Simulation summary

B$_{2}$PSb (R3m, No. 160), under uniaxial strain of -1.5% in the [0001] direction; PBEsol; hole mass (harmonic mean over directions): 0.252 m_e; shear modulus (Hill average): 110.8 GPa; Young's modulus (Hill average): 260.9 GPa; elastic constant C11: 282.8 GPa; elastic constant C12: 57.64 GPa
NbMo$_{2}$ (I4/mmm, No. 139); PBEsol; bulk modulus: 249 GPa